| crystal | symmetry | system | functional | remark | result |
|---|---|---|---|---|---|
| trigonal KSc(SO4)2 | No. 164 | - | HSE06 | - | calculated E_g^dir 6.19 eV; calculated electronic band gap E_g with SOC included 6.11 eV |
| monoclinic Mg2BeTe3 | No. 9 | - | HSE06 | - | average distance from the Te site to its first coordination shell 2.473 Å |
| monoclinic Ba2W2N5 | No. 12 | - | r2SCAN+rVV10 | - | electronic DOS g(E_F) 0.122 per eV per atom |
| monoclinic Na2CePaS4 | No. 10 | - | r²SCAN | - | DOS(E_F) 0.32 per eV per atom |
| Ge_Si substitutional impurity at the TiN(001)∥Si(001) interface | - | 1.35 × 10¹⁴ atoms per square centimeter | HSE06 | an idealized interface; the same calculation in r2SCAN failed its lab check | barrier height for electrons (Φ_B,n) 0.67 eV; p-type Schottky barrier height 0.48 eV |
| PbAs2O4 | P21/c | - | r²SCAN | - | ν of the strongest IR band 601 cm^-1; absolute infrared intensity of the most intense band 1481 km/mol; total infrared intensity 5113 km/mol; highest polar LO phonon frequency 782 cm^-1 |
| orthorhombic LaInO3 | Pnma | - | SCAN | doubtful: it includes the strain energy of another functional's geometry | formation energy from the elements -2.87 eV atom⁻¹ |
| BaSc2P2 | I4/mmm | - | r2SCAN+rVV10 | - | interband ε_2 at 3 eV 6.1; interband ε_2 at 5 eV 10 |
| LaNi2O4 | C2/c | - | r2SCAN+U | - | net magnetization 0.43 μ_B/atom |
| triclinic KCu2TeCl8 | No. 2 | - | r2SCAN+U+rVV10 | - | formation energy from the elements -0.95 eV atom⁻¹ |
| rhombohedral CePaN2 | No. 166 | - | HSE06 | - | calculated band gap E_g 0.00 eV |
| tetragonal CaSc4Rh5 | No. 123 | - | r²SCAN | - | bulk modulus B 126 GPa |
| tetragonal NiRhGa2 | No. 123 | - | r²SCAN | - | average Bader charge of Ni -0.23 e; average Bader charge of Rh -0.75 e; average Bader charge of Ga 0.49 e |
| Ba2Pd4PtSb3 | P-4m2 | - | r²SCAN | - | NN Pd–Sb separation 2.68 Å; NN Pd–Pt separation 2.70 Å; NN Ba–Pt separation 3.50 Å |
| ferroelectric Sn2P2S6 | - | - | r²SCAN | - | m_e* at 3° from the (100) plane normal 0.34 mₑ; electron effective mass along a direction 3° from [001] 1.6 mₑ; electron m* (∥ b) 2.8 mₑ |
| cubic Ag4MnCl6F | No. 216 | - | r2SCAN+U+rVV10 | - | main component V_zz of the EFG tensor at Ag 2.62 ×10²¹ V/m²; quadrupole asymmetry parameter for silver 0.00; main component V_zz of the EFG tensor at Mn 0.00 ×10²¹ V/m²; main component V_zz of the EFG tensor at Cl -13.1 ×10²¹ V/m²; quadrupole asymmetry parameter for chlorine 0.80; unsigned quadrupole coupling constant (QCC) of Cl 25.9 MHz |